Compound & Space group & Theory & Result \\
\hline
Rh$_5$Zn$_2$Al & I4/mmm, #139 & DFT-r2SCAN & absolute value of the nuclear quadrupole coupling constant of aluminum 1.59 MHz; highest pure quadrupole resonance frequency of aluminum 0.476 MHz \\
YMgRhIn$_3$ & Pmma, #51 & DFT-r2SCAN & free-carrier plasma frequency 3.80 eV; root mean square (RMS) electron velocity on the Fermi surface 6.05 ×10⁵ m/s; bulk resistivity × electron mean free path 21.6 ×10⁻¹⁶ Ω m²; lowest Drude plasma frequency 3.61 eV; max. plasma freq. 3.97 eV; electrical resistivity times electron mean free path (ρ·λ) for transport along the best axis 20.0 ×10⁻¹⁶ Ω m² \\